Task: estimate the r2SCAN meta-GGA result for SnAl5Sr3Ba2 (P-6m2).
Answer: shear modulus of elasticity 23.8 GPa, modulus of elasticity in tension 58.6 GPa, Poisson coefficient 0.23, density ρ 3.95 g/cm^3, modulus of hydrostatic compression 36.2 GPa and universal anisotropy factor A_U 0.02

Q: What does r2SCAN meta-GGA give for Al4PtAcSi2 (P4/mmm)?
A: The mean Bader effective charge Q_B of Ac is 1.58 e, the mean Bader effective charge Q_B of Pt is -4.55 e, the mean Bader effective charge Q_B of Al is 1.74 e and the mean Bader effective charge Q_B of Si is -1.98 e.

Q: What does r2SCAN meta-GGA give for Au5La4Sr (P4/mmm)?
A: The worst-axis ρ_0λ is 19.3 ×10⁻¹⁶ Ω m².

Q: What does r2SCAN+rVV10 give for Sn2Ca6NS (Fm-3m)?
A: The nearest-neighbour Ca–N distance is 2.37 Å, the nearest-neighbour Ca–S distance is 2.69 Å and the nearest-neighbour Ca–Sn distance is 3.58 Å.

Q: What does GGA-PBEsol give for Ni2PtCoFe2 (P4mm) (-2.4% biaxial strain in (110), no Poisson relaxation)?
A: The minimum optical phonon frequency ω_min at the Γ point (imaginary modes negative) is 89.02 cm⁻¹.

Q: What does MS-PBEl give for CoMo2B2 (Immm)?
A: The calculated band gap is 0.00 eV.

Task: estimate the r2SCAN with HSE06 band edges result for the N_O defect in Al2GeO4F2 (Pnma) (4c position, (x, y, z) = (0.25, 0.25, 0.96), growth chemical potentials minimizing the defect's E_form) (remark: further charges may be stable).
Answer: E_form at the VBM (q = 0) 2.87 eV and E_form at the VBM (q = -1) 6.23 eV

Task: estimate the r2SCAN meta-GGA result for Zn2ScSr (P4/mmm).
Answer: shear modulus of elasticity 28.0 GPa, modulus of elasticity in tension 70.3 GPa, Poisson coefficient 0.26, density ρ 4.74 g/cm^3, modulus of hydrostatic compression 48.1 GPa and universal anisotropy factor A_U 1.0

Q: What does r2SCAN+rVV10 give for AlMnSc (P4/nmm)?
A: The density ρ is 3.77 g/cm^3, the cohesive energy (E_coh) is 4.08 eV atom⁻¹ and the density of states at the Fermi level is 0.509 per eV per atom.

Q: What does r2SCAN+rVV10 give for Ba3Se2S (P-3m1) (at 600 K)?
A: The phonon thermal conductivity is 2.6 W m-1 K-1, the κ_lat without phonon-isotope scattering is 2.6 W m-1 K-1, the lattice thermal conductivity including grain-boundary scattering (100 nm grains) is 2.0 W m-1 K-1, the thermal diffusivity of the lattice is 2.2 mm²/s, the volumetric heat capacity at constant volume is 1.18 MJ/(m³ K) and the heat-capacity-weighted anharmonic linewidth (% of frequency) is 3.7.

Task: estimate the r2SCAN with HSE06 band edges result for the Al_Ge defect in magnesium orthogermanate (Imma) (remark: further charges may be stable).
Answer: full width at half maximum of the emission band at 300 K for electron capture at charge 0 0.74 eV

Q: What does r2SCAN with HSE06 band edges give for Ga on Cu's site in Cu2Ga2Se3S (C2) (in the growth that favours it most) (remark: further charges may be stable)?
A: The formation energy with the Fermi level at midgap is 1.23 eV.

Q: What does r2SCAN meta-GGA give for Sc2Mn3Al (C2)?
A: The ΔE_f is -0.26 eV atom⁻¹.

Task: estimate the r2SCAN meta-GGA result for PbHgNa2 (Cmcm) (remark: metallic, and in good metals electrons carry most of the heat).
Answer: K/G 1.66, longitudinal elastic wave velocity (v_l) 2.26 km/s, shear sound velocity 1.31 km/s, average sound velocity 1.45 km/s, characteristic Debye temperature Θ 141 K and minimum phonon thermal conductivity 0.29 W m-1 K-1

Task: estimate the r2SCAN meta-GGA result for the (110) surface of Y5Ir2 (C2/c) (ending in Y over Ir).
Answer: mean in-plane tensile surface stress 0.5 N/m

Task: estimate the r2SCAN+SOC result for L12-ordered AgCu3.
Answer: N(E) within ~0.2 eV of E_F 0.327 states/eV per atom

Task: estimate the PET-OMat-S (machine-learned potential) result for Rh5Ta4P5 (I-4) (under an applied pressure of 4 GPa).
Answer: volume 17.3 Å^3/atom

Task: estimate the r2SCAN meta-GGA result for ThWO7Te (P21/c) (T = 600 K).
Answer: phonon thermal conductivity 1.3 W m-1 K-1, κ_lat without phonon-isotope scattering 1.3 W m-1 K-1, lattice thermal conductivity including grain-boundary scattering (100 nm grains) 1.3 W m-1 K-1, thermal diffusivity of the lattice 0.47 mm²/s, volumetric heat capacity at constant volume 2.80 MJ/(m³ K) and heat-capacity-weighted anharmonic linewidth (% of frequency) 6.4

Task: estimate the r2SCAN meta-GGA result for Heusler SnHfPd2.
Answer: imaginary part of the interband dielectric function at 0.5 eV 14, imaginary part of the interband dielectric function at 0.75 eV 12, imaginary part of the interband dielectric function at 1 eV 11, imaginary part of the interband dielectric function at 1.25 eV 19, imaginary part of the interband dielectric function at 1.5 eV 23 and imaginary part of the interband dielectric function at 2 eV 20

Q: What does r2SCAN meta-GGA give for Ga2Ca3N4 (C2/c) (T = 300 K)?
A: The lattice contribution to the thermal conductivity parallel to a is 4.5 W m-1 K-1, the b-axis lattice thermal conductivity is 4.4 W m-1 K-1 and the lattice thermal conductivity along [001] is 5.3 W m-1 K-1.

Q: What does r2SCAN+rVV10 give for W(110) on Ru-ended RuSi(111) (caesium chloride structure)?
A: The ideal work of separation is 4.62 J m⁻², the effective work of adhesion min(W_sep, 2γ_metal) is 4.62 J m⁻², the θ_c is 80 deg and the equilibrium interface separation d_eq is 2.06 Å.

Task: estimate the r2SCAN shifted to the HSE06 gap result for Ca3Cs2F8 (C2/m).
Answer: 589 nm index of refraction with vibration direction approximately normal to (100) 1.41, principal refractive index at 589 nm (axis inclined 6° to c) 1.42 and refractive index along the b axis at 589 nm 1.42

Task: estimate the HSE06 with r2SCAN's spin-orbit shift result for ZrSe2 on MoS2.
Answer: calculated band gap of the bottom layer 2.07 eV and calculated band gap of the top layer 1.08 eV

Q: What does r2SCAN meta-GGA give for zirconium monoboride (R-3m)?
A: The degree of current spin polarization (negative when minority-spin dominated) is 0.00 %, the minimum directional plasma frequency is 2.05 eV, the free-carrier plasma frequency along the direction where it is highest is 4.33 eV, the product of bulk resistivity and electron mean free path is 18.3 10⁻¹⁶ Ω m², the ρ_0λ along the optimal transport axis is 13.8 10⁻¹⁶ Ω m² and the resistivity times electron mean free path along the axis where the product is largest is 54.9 10⁻¹⁶ Ω m².

Task: estimate the r2SCAN meta-GGA result for Al7U4Si5 (I4/mmm).
Answer: mean U Bader volume 21.2 Å³, mean Al Bader volume 15.6 Å³ and mean Si Bader volume 19.7 Å³

Task: estimate the r2SCAN+U result for MnFeCrO4 (P4122).
Answer: DOS effective mass m_d* of the conduction band 13 m_0, conduction band effective density of states N_c at 300 K 1.1e+21 cm⁻³, gap to the next-higher conduction band in the same spin channel 0.00 eV, energy separation to the opposite-spin conduction band minimum 1.69 eV, m_h* 5.5 m_0 and valence band DOS mass 6.4 m_0

Task: estimate the r2SCAN+rVV10 result for C12H8Cl2FeN4 (P21/c).
Answer: minimum spin-wave velocity 0.24 km/s

Task: estimate the r2SCAN meta-GGA result for Nb4Cu3Ba7O21 (R3).
Answer: K_0 142 GPa

Task: estimate the r2SCAN+rVV10 result for amorphous Si–Al–O (22.4 at.% Si, 13.1 at.% Al and 64.5 at.% O) (remark: a learned potential made the glass).
Answer: high-frequency dielectric constant 2.25 and static dielectric constant ε_0 4.68

Q: What does r2SCAN meta-GGA give for RhZnGe (P4/nmm)?
A: The d_NN(Zn–Zn) is 2.43 Å and the nearest-neighbour Rh–Ge distance is 2.56 Å.

Task: estimate the r2SCAN meta-GGA result for GaRh2Mg3 (Fd-3m).
Answer: ΔE_f -0.55 eV atom⁻¹

Task: estimate the r2SCAN meta-GGA result for AlPt5Hf (P4/mmm).
Answer: Hf 5d contribution to N(E_F) in states per eV per Hf atom 0.18, Pt 5d contribution to N(E_F) in states per eV per Pt atom 0.27 and Al 3p contribution to N(E_F) in states per eV per Al atom 0.13